- palladium selenide (Pd2Se3) [Cmcm, no. 63]: HSE06 hybrid DFT computed bandgap in the monolayer limit 1.31 eV